Calculated properties

crystal & space group & functional & result \\
\hline
chalcopyrite copper indium telluride & - & hybrid DFT (HSE06) & unit cell volume 489.3 Å³; number of atoms in the cell 16 \\
Zr$_{2}$Au$_{4}$Se$_{3}$S$_{3}$ & Cm & PBEsol0+SOC & unit-cell volume 596.1 Å³; number of atoms in the cell 24; volume per atom 24.84 Å³ \\
BiAlRbH & R3m & WC & unit cell volume (hexagonal axes, Z = 3) 340.2 Å³ \\
iodine pentafluoride & Cmc2$_{1}$ & PET-OMat-S+D3(BJ) (machine-learned potential) & unit-cell volume (Z = 4) 407.7 Å³; volume per atom 16.99 Å³ \\